DFT results

Q: What does r²SCAN give for D1a Ni4Mo?
A: The rms displacement at 298 K (Mo, c) is 0.055 Å, the rms displacement at 298 K (Mo, perpendicular to c) is 0.057 Å, the rms displacement at 298 K (Ni, c) is 0.064 Å and the rms displacement at 298 K (Ni, perpendicular to c) is 0.064 Å.

Task: estimate the r2SCAN + spin-orbit coupling result for Cs2Ni3Se4 (Fmmm) (remark: The undoped crystal's own electrons and holes change the coefficient by 10 μV/K or more up to 10¹⁸ per cm³ at 600 K and up to 10¹⁹ at 900 K, and the second set's often at heavier doping and lower temperature too. Those values, of which some even have their sign reversed, hang on the gap, and on giving electrons and holes the same relaxation time. r2SCAN usually makes a gap too narrow. HSE06 gives these bands a gap of 1.93 eV).
Answer: undoped carriers of each sign (600 K) 1.6e+17 per cm³ and undoped carriers of each sign (900 K) 4.8e+18 per cm³

Task: estimate the AM05 result for Ca2SrBaAs2O (I4mm).
Answer: calculated smallest direct gap 0.730 eV

Q: What does EAM (force field) give for hcp Au (P63/mmc) (+1% uniaxial strain along [11-20])?
A: The lowest optical phonon at the zone centre (negative if imaginary) is 49.72 cm⁻¹.

Q: What does GGA-PBEsol give for IrTiSi (P31m)?
A: The density of states within about 0.4 eV of the Fermi level is 0.660 states/eV per atom.

Task: estimate the Stillinger-Weber (force field) result for ZnHgCdSe3 (Cm) (remark: without LO-TO splitting).
Answer: top optical phonon 309 cm-1

Task: estimate the r2SCAN shifted to the HSE06 gap result for IrRb3O4 (I4/mmm).
Answer: calculated onset above band gap 0.20 eV, onset of direct absorption at 10 per μm 2.77 eV, direct absorption at 589 nm 1.0 per μm and efficiency of an ideal solar cell 0.5 μm thick by direct absorption 12.5 %

Task: estimate the HSE06 with spin-orbit coupling result for GaAu2TlS4 (I-4).
Answer: band gap by HSE06 with spin-orbit coupling 0.07 eV, inversion energy by HSE06 (negative if inverted) 0.07 eV and topological band gap by HSE06 0.00 eV